Formula & Space group & Functional & Result \\
\hline
hexagonal KSr(CO3)F & P-6m2, #187 & r2SCAN & volume of the unit cell (Z = 1) 112.3 Å³ \\
monoclinic ordered Ga0.25Al0.75As0.75Sb0.25 & Cm, #8 & WC & volume of the unit cell 396.0 Å³; number of atoms in the cell 16 \\
orthorhombic Sn2S3Se & Pmn21, #31 & PBE+D3(BJ) & volume of the unit cell 279.9 Å³; number of formula units Z 2; volume per atom 23.33 Å³ \\
γ-CoV2O6 & P-1, #2 & HSE06 & volume of the unit cell (27 atoms) 303.5 Å³ \\